Calculated properties

At the DFT-r2SCAN level, trigonal Zr₃GeCN in P3̄m1 shows a plasma frequency ω_p of 3.90 eV, a square root of the mean-square Fermi velocity of 5.29 ×10⁵ m/s, a ρ_0 × λ of 18.9 ×10⁻¹⁶ Ω m², a minimum unscreened plasma frequency of 3.75 eV, a largest intraband plasma frequency of 3.97 eV and a best-axis ρλ of 18.0 ×10⁻¹⁶ Ω m².
According to r2SCAN+rVV10, monoclinic Y₄Sb₂TeSe in P2/m (remark: metallic, and in good metals electrons carry most of the heat) has a K/G of 1.68, a P-wave velocity V_P of 4.57 km/s, a sound velocity v_T (shear mode) of 2.63 km/s, an average sound velocity of 2.92 km/s, a Debye temp. of 287 K and a minimal lattice thermal conductivity (k_min) of 0.59 W m-1 K-1.
At the r2SCAN+rVV10 level, the BaTiO₃(100) (P4mm)/Si(100) (Fd3̄m) interface shows a minimum film–substrate interatomic distance of 1.67 angstrom.
At the DFT-r2SCAN level, CaMg4Sn2 in P42/mnm shows a real part ε_1 of the complex permittivity for 633 nm light of 5.2 and an imaginary part of the dielectric function at 633 nm of 27.
At the DFT-r2SCAN level, tetragonal Zr₂CuAs₃ in P4̄m2 shows a real part ε_1 of the complex permittivity for 633 nm light of 1.4 and an imaginary part of the dielectric function at 633 nm of 18.
At the DFT-r2SCAN level, trigonal K₃Li₂RhF₉ in P3̄m1 shows a N_v at 300 K of 1.2e+21 cm^-3, a ΔE to next VB (same spin) of 0.00 eV and a splitting between the highest spin-up and highest spin-down valence states of 0.33 eV.
At the DFT-r2SCAN level, monoclinic PdAg₄Sn in C2/m shows a Fermi-level density of states of 0.32 per eV per atom.
According to DFT (LDA), tetragonal FeIr₄Zn₂Sn in P4/mmm has an orbital moment of the most magnetic element of 0.080 μ_B, a ν_H of 0.338, an aggregate compressional wave velocity V_P of 4.855 km/s, a v_t (polycrystal) of 2.401 km/s and a Θ_D (elastic) of 334.3 K.
At the DFT-HSE06 level, hexagonal Ta₆NiAs₂ in P6̄2m shows an average volume per atom of 16.3 Å3/atom.
According to PET-OMat-S+D3(BJ) (machine-learned potential), a sheet of orthorhombic SiAs2 in Pbam (1 layer) has a cleavage energy E_cl of 0.39 J/m^2.
At the r2SCAN+D3(BJ) level, monoclinic CaHOAt in C2/m shows a hole eff. mass (directional harmonic avg.) of 0.718 m_0.
At the DFT-r2SCAN level, ZnV2Te2O10 in P-1 shows an electron effective mass of 4.10 m_0.